At the rVV10 level, CuFeBi (P4/nmm) shows a frequency of the lowest Γ-point optical mode (negative values denote imaginary frequencies) of 65.37 cm^-1. At the r2SCAN meta-GGA level, CdGePSb (I212121) shows a frequency of the lowest Γ-point optical mode (negative values denote imaginary frequencies) of 46.46 cm^-1. According to DFT (PBEsol), PtCo3Si4 (R3) has a frequency of the lowest Γ-point optical mode (negative values denote imaginary frequencies) of 120.8 cm^-1. At the r2SCAN meta-GGA level, Cu2ZnSnSe4 (I-42m) shows a frequency of the lowest Γ-point optical mode (negative values denote imaginary frequencies) of 59.18 cm^-1. According to HSE06 hybrid DFT, MoPt2Au2 (P-3m1) (+2% uniaxial strain along [1-100]) has a frequency of the lowest Γ-point optical mode (negative values denote imaginary frequencies) of 31.61 cm^-1. According to r2SCAN meta-GGA, CdMg4O5 (I-4m2) has a frequency of the lowest Γ-point optical mode (negative values denote imaginary frequencies) of 77.82 cm^-1. At the optB88-vdW level, BFCl2 (Cmcm) (at 6 GPa) shows a frequency of the lowest Γ-point optical mode (negative values denote imaginary frequencies) of 82.04 cm^-1. At the r2SCAN meta-GGA level, NbPdPt (I4mm) (remark: doubtful: differences from other cells or methods may come from unequal k-meshes, smearings or other settings) shows a frequency of the lowest Γ-point optical mode (negative values denote imaginary frequencies) of 125.8 cm^-1.